DFT results

* FePt3Cu2 (space group Cmmm): DFT (r2SCAN) electric field gradient (EFG) Vzz at iron nuclei -2.21 ×10²¹ V/m², η of the EFG at Fe 0.28
* Au2CuAl (space group Cm): DFT (r2SCAN) electric field gradient (EFG) Vzz at copper nuclei -2.34 ×10²¹ V/m², η of the EFG at Cu 0.68, magnitude of the Cu quadrupole coupling constant 12.5 MHz, highest nuclear quadrupole resonance frequency of copper 6.69 MHz, electric field gradient (EFG) Vzz at aluminum nuclei -0.49 ×10²¹ V/m², η of the EFG at Al 0.71
* Er2ZnS4 (space group Pnma), carbon replacing sulfur: r2SCAN, against HSE06's band edges (remark: 4f levels left out) depth of the donor charge transition level from the CBM 2.49 eV, acceptor CTL w.r.t. VBM 1.28 eV
* CrZn4 (space group I4/m): DFT (r2SCAN) bare plasma frequency ωpl 5.84 eV, vF,rms 8.26 ×10⁵ m/s, ρλ 12.3 ×10⁻¹⁶ Ω m², ωp,min 5.77 eV, ħω_p (max) 5.87 eV, figure of merit ρλ along the optimal transport axis 12.1 ×10⁻¹⁶ Ω m²
* NaNb4(PO4)6 (space group R-3): DFT (r2SCAN) hull distance 13 meV atom⁻¹, cohesive energy 5.87 eV atom⁻¹, mass density 3.26 g/cm3
* Na2Sr3NpS6 (space group C2/m): r2SCAN+rVV10 modulus of the Np atomic spin moment with SO coupling 2.80 Bohr magnetons
* single-layer ZrS3 supported on Mo(110): r2SCAN+rVV10 (remark: the sheet didn't stay whole) work per unit area to rigidly separate the interface 5.545 J m-2, height of the monolayer above the substrate surface 1.861 Å, work function Φ of the contact 4.682 eV, vacuum-level shift ΔE_vac upon sheet adsorption 0.008 eV
* C5H9CdClN2S3 (space group P-1), (-111)-oriented surface, terminated by 3 H over H, from the bulk band edges: r2SCAN+rVV10 surface EA 2.03 eV
* Mo2Ru3Cu2Rh (space group Amm2): PET-OMat-S (machine-learned potential) wavenumber of the lowest-lying optical phonon at the Brillouin zone centre (negative if imaginary) 55.67 1/cm
* GaN (gallium nitride), platinum replacing gallium: r2SCAN, against HSE06's band edges depth of the donor charge transition level from the CBM 2.05 eV, acceptor CTL w.r.t. VBM 2.45 eV, deepest defect energy level (above the VBM or below the CBM, whichever is closer) 1.15 eV
* Mg2NiO3 (space group C2/m): r2SCAN+U hole effective mass along the a axis 3.5 m0, b-axis hole effective mass 3.7 m0
* Sr2LaGaO5 (space group Fmmm), nitrogen replacing oxygen, on the 16m position with fractional coordinates 0, 0.15, 0.15: r2SCAN with HSE06 band edges zero-phonon line energy E_ZPL for capture of an electron by the defect with charge 0 3.58 eV
* a-GeSbTe (atomic ratio Ge:Sb:Te = 25:40:35): r2SCAN+rVV10 (remark: a learned potential made the glass) ρ 5.81 g/cm3
* rock-salt LiCl (space group Fm-3m): r2SCAN+rVV10 mass density 2.15 g/cm3, energy above the convex hull of competing phases -2022 meV atom⁻¹, cohesive energy 3.59 eV atom⁻¹ [experiment: density = 2.068 g/cm³ (rock-salt, 298 K), cohesive energy = 3.58 eV per atom (NaCl type)]
* LaFeNi3Cu (space group P-6m2): DFT (r2SCAN) ΔEf -0.15 eV atom⁻¹
* molybdenite (molybdenum disulfide) (space group P63/mmc), palladium replacing molybdenum, growth conditions giving the lowest defect formation energy: r2SCAN+rVV10 with HSE06 band edges formation energy E_f of the defect with charge +1 for a Fermi level at the top of the valence band 3.13 eV, formation energy E_f of the defect with charge 0 for a Fermi level at the top of the valence band 3.24 eV, formation energy E_f of the defect with charge -1 for a Fermi level at the top of the valence band 3.91 eV, formation energy E_f of the defect with charge -2 for a Fermi level at the top of the valence band 5.23 eV, formation energy E_f of the defect with charge -3 for a Fermi level at the top of the valence band 7.20 eV